First-principles data

Compound, Symmetry, System, Theory, Remark, Midgap formation energy [eV]
P2S6Sr2, "P21/c, No. 14", "F substitutional on S, site 4e at 0.09 0.2 0.94, in the growth that favours it most", r²SCAN with HSE06 band edges, further charges may be stable, 1.34